Calculated properties

Compound & Symmetry & Method & Remark & Result \\
\hline
Cd₂Sr & Imma & DFT-r2SCAN & - & energy above hull (E_hull) 0.0 meV atom⁻¹; cohesive energy Ec 1.69 eV per atom; density of states at the Fermi level 0.59 per eV per atom; Sommerfeld constant without mass enhancement 4.20 mJ/(mol K²); density 5.96 g/cm³ \\
Y6NiPt & Pmc21 & DFT-r2SCAN & - & energy above hull (E_hull) 3 meV atom⁻¹; cohesive energy Ec 4.86 eV per atom; density of states at the Fermi level 0.91 per eV per atom; Sommerfeld constant without mass enhancement 17.04 mJ/(mol K²); density 5.96 g/cm³; energy of formation including the spin-orbit interaction -0.475 eV per atom \\
Ti₂HfSi & Cmcm & DFT-r2SCAN & - & energy above hull (E_hull) 63 meV atom⁻¹; cohesive energy Ec 5.64 eV per atom; density of states at the Fermi level 0.85 per eV per atom; Sommerfeld constant without mass enhancement 8.04 mJ/(mol K²); density 7.22 g/cm³; energy of formation including the spin-orbit interaction -0.536 eV per atom \\
Rh₄Hf₃Mg & R3̄m & DFT-r2SCAN & - & energy above hull (E_hull) 26 meV atom⁻¹; cohesive energy Ec 6.22 eV per atom; density of states at the Fermi level 0.75 per eV per atom; Sommerfeld constant without mass enhancement 14.16 mJ/(mol K²); density 12.06 g/cm³; energy of formation including the spin-orbit interaction -0.906 eV per atom \\
PdFe₃ & Fm3̄m & DFT-r2SCAN & - & energy above hull (E_hull) 84 meV atom⁻¹; cohesive energy Ec 4.51 eV per atom; density of states at the Fermi level 0.61 per eV per atom; Sommerfeld constant without mass enhancement 5.80 mJ/(mol K²); density 8.82 g/cm³ \\
Dy3SnC & Pm-3m & DFT-r2SCAN & 4f levels left out & energy above hull (E_hull) 0.0 meV atom⁻¹; density of states at the Fermi level 0.40 per eV per atom; Sommerfeld constant without mass enhancement 4.70 mJ/(mol K²); density 8.89 g/cm³; energy of formation including the spin-orbit interaction -0.778 eV per atom \\
CuRh₄Fe₃ & R3̄m & DFT-r2SCAN & - & energy above hull (E_hull) 0.0 meV atom⁻¹; cohesive energy Ec 5.16 eV per atom; density of states at the Fermi level 0.37 per eV per atom; Sommerfeld constant without mass enhancement 7.04 mJ/(mol K²); density 10.1 g/cm³ \\
SnInRh & F4̄3m & DFT-r2SCAN & - & energy above hull (E_hull) 50 meV atom⁻¹; cohesive energy Ec 4.11 eV per atom; density of states at the Fermi level 0.47 per eV per atom; Sommerfeld constant without mass enhancement 3.36 mJ/(mol K²); density 8.87 g/cm³; energy of formation including the spin-orbit interaction -0.412 eV per atom \\
HfFeSr₂O₆ & C2/m & r²SCAN+U & - & energy above hull (E_hull) 49 meV atom⁻¹; density of states at the Fermi level 0.04 per eV per atom; Sommerfeld constant without mass enhancement 0.9 mJ/(mol K²); density 6.67 g/cm³; energy of formation including the spin-orbit interaction -2.940 eV per atom \\
La6FeGa2 & P-62m & DFT-r2SCAN & - & energy above hull (E_hull) 56 meV atom⁻¹; cohesive energy Ec 4.05 eV per atom; density of states at the Fermi level 0.68 per eV per atom; Sommerfeld constant without mass enhancement 14.49 mJ/(mol K²); density 6.44 g/cm³ \\
FePt₂Ge & Fmmm & DFT-r2SCAN & - & energy above hull (E_hull) 121 meV atom⁻¹; cohesive energy Ec 5.26 eV per atom; density of states at the Fermi level 0.31 per eV per atom; Sommerfeld constant without mass enhancement 2.96 mJ/(mol K²); density 14.82 g/cm³; energy of formation including the spin-orbit interaction -0.259 eV per atom \\
ZrSc₂YSb₂ & I4mm & DFT-r2SCAN & - & energy above hull (E_hull) 80 meV atom⁻¹; cohesive energy Ec 4.67 eV per atom; density of states at the Fermi level 0.79 per eV per atom; Sommerfeld constant without mass enhancement 11.16 mJ/(mol K²); density 5.89 g/cm³; energy of formation including the spin-orbit interaction -0.847 eV per atom \\
Al₂Y₂Ge & Cmcm & DFT-r2SCAN & - & energy above hull (E_hull) 24 meV atom⁻¹; cohesive energy Ec 4.58 eV per atom; density of states at the Fermi level 0.49 per eV per atom; Sommerfeld constant without mass enhancement 5.80 mJ/(mol K²); density 4.51 g/cm³ \\
PbPd₂Sc & Fm3̄m & DFT-r2SCAN & - & energy above hull (E_hull) 9 meV atom⁻¹; cohesive energy Ec 4.46 eV per atom; density of states at the Fermi level 0.44 per eV per atom; Sommerfeld constant without mass enhancement 4.16 mJ/(mol K²); density 10.56 g/cm³; energy of formation including the spin-orbit interaction -0.680 eV per atom \\
KBaCo2Br8 & P-1 & r²SCAN+U+rVV10 & - & energy above hull (E_hull) 90 meV atom⁻¹; density of states at the Fermi level 0.015 per eV per atom; Sommerfeld constant without mass enhancement 0.5 mJ/(mol K²); density 4.08 g/cm³ \\
YScHf & Cmcm & DFT-r2SCAN & - & energy above hull (E_hull) 109 meV atom⁻¹; cohesive energy Ec 4.73 eV per atom; density of states at the Fermi level 1.24 per eV per atom; Sommerfeld constant without mass enhancement 8.79 mJ/(mol K²); density 6.55 g/cm³; energy of formation including the spin-orbit interaction 0.107 eV per atom \\
Ba3U2PuS9 & C2/m & r²SCAN+rVV10 & - & energy above hull (E_hull) 77 meV atom⁻¹; cohesive energy Ec 5.40 eV per atom; density of states at the Fermi level 0.30 per eV per atom; Sommerfeld constant without mass enhancement 10.6 mJ/(mol K²); density 5.56 g/cm³; energy of formation including the spin-orbit interaction -2.072 eV per atom \\
RhIrPt2 & P4/nmm & DFT-r2SCAN & - & energy above hull (E_hull) 11 meV atom⁻¹; cohesive energy Ec 6.00 eV per atom; density of states at the Fermi level 1.22 per eV per atom; Sommerfeld constant without mass enhancement 11.52 mJ/(mol K²); density 19.45 g/cm³; energy of formation including the spin-orbit interaction -0.014 eV per atom \\
Zr3NiP2 & Pnma & DFT-r2SCAN & - & energy above hull (E_hull) 18 meV atom⁻¹; cohesive energy Ec 5.99 eV per atom; density of states at the Fermi level 0.56 per eV per atom; Sommerfeld constant without mass enhancement 7.86 mJ/(mol K²); density 6.51 g/cm³ \\
AgNi₂Sr₂ & Immm & DFT-r2SCAN & - & energy above hull (E_hull) 139 meV atom⁻¹; cohesive energy Ec 3.15 eV per atom; density of states at the Fermi level 0.46 per eV per atom; Sommerfeld constant without mass enhancement 5.35 mJ/(mol K²); density 6.02 g/cm³ \\
InCa₄N & Cmcm & r²SCAN+rVV10 & - & energy above hull (E_hull) 13 meV atom⁻¹; cohesive energy Ec 3.43 eV per atom; density of states at the Fermi level 0.35 per eV per atom; Sommerfeld constant without mass enhancement 4.92 mJ/(mol K²); density 3.04 g/cm³ \\
IrCa₂Si₃ & Fmmm & DFT-r2SCAN & - & energy above hull (E_hull) 76 meV atom⁻¹; cohesive energy Ec 4.89 eV per atom; density of states at the Fermi level 0.47 per eV per atom; Sommerfeld constant without mass enhancement 6.60 mJ/(mol K²); density 4.73 g/cm³; energy of formation including the spin-orbit interaction -0.669 eV per atom \\
Co2PdSe6 & C2/m & r²SCAN+rVV10 & - & energy above hull (E_hull) 72 meV atom⁻¹; cohesive energy Ec 3.68 eV per atom; density of states at the Fermi level 0.33 per eV per atom; Sommerfeld constant without mass enhancement 7.02 mJ/(mol K²); density 6.54 g/cm³ \\
CrLaAsO & P4/nmm & DFT-r2SCAN & - & energy above hull (E_hull) 0.0 meV atom⁻¹; cohesive energy Ec 5.31 eV per atom; density of states at the Fermi level 0.51 per eV per atom; Sommerfeld constant without mass enhancement 4.80 mJ/(mol K²); density 6.19 g/cm³ \\
PuRbI₆ & C2/m & r²SCAN+rVV10 & - & energy above hull (E_hull) 122 meV atom⁻¹; cohesive energy Ec 2.69 eV per atom; density of states at the Fermi level 0.31 per eV per atom; Sommerfeld constant without mass enhancement 5.84 mJ/(mol K²); density 5.06 g/cm³; energy of formation including the spin-orbit interaction -1.049 eV per atom \\
LaPtAu2 & C2/c & DFT-r2SCAN & - & energy above hull (E_hull) 22 meV atom⁻¹; cohesive energy Ec 4.97 eV per atom; density of states at the Fermi level 0.33 per eV per atom; Sommerfeld constant without mass enhancement 3.12 mJ/(mol K²); density 13.95 g/cm³; energy of formation including the spin-orbit interaction -0.837 eV per atom \\
Mg₂La₅ & C2/m & DFT-r2SCAN & - & energy above hull (E_hull) 19 meV atom⁻¹; cohesive energy Ec 3.36 eV per atom; density of states at the Fermi level 0.96 per eV per atom; Sommerfeld constant without mass enhancement 15.89 mJ/(mol K²); density 5.08 g/cm³ \\
Co₄MnSc & F4̄3m & DFT-r2SCAN & - & energy above hull (E_hull) 0.0 meV atom⁻¹; cohesive energy Ec 4.60 eV per atom; density of states at the Fermi level 1.05 per eV per atom; Sommerfeld constant without mass enhancement 14.76 mJ/(mol K²); density 7.15 g/cm³ \\
Pd₄BaP₂ & P4₂/mnm & DFT-r2SCAN & - & energy above hull (E_hull) 70 meV atom⁻¹; cohesive energy Ec 4.31 eV per atom; density of states at the Fermi level 0.48 per eV per atom; Sommerfeld constant without mass enhancement 7.98 mJ/(mol K²); density 8.36 g/cm³ \\
Pd3GeSe & Pmc21 & DFT-r2SCAN & - & energy above hull (E_hull) 120 meV atom⁻¹; cohesive energy Ec 4.09 eV per atom; density of states at the Fermi level 0.50 per eV per atom; Sommerfeld constant without mass enhancement 5.85 mJ/(mol K²); density 8.58 g/cm³ \\
RhNi₃Te₈ & C2/m & r²SCAN+rVV10 & - & energy above hull (E_hull) 2 meV atom⁻¹; cohesive energy Ec 3.68 eV per atom; density of states at the Fermi level 0.42 per eV per atom; Sommerfeld constant without mass enhancement 12.0 mJ/(mol K²); density 7.79 g/cm³; energy of formation including the spin-orbit interaction -0.300 eV per atom \\
ordered SnTe₀.₅Se₀.₂₅S₀.₂₅ & P2/m & r²SCAN+rVV10 & - & energy above hull (E_hull) 50 meV atom⁻¹; cohesive energy Ec 3.42 eV per atom; density of states at the Fermi level 0.004 per eV per atom; Sommerfeld constant without mass enhancement 0.02 mJ/(mol K²); density 6.14 g/cm³; energy of formation including the spin-orbit interaction -0.330 eV per atom \\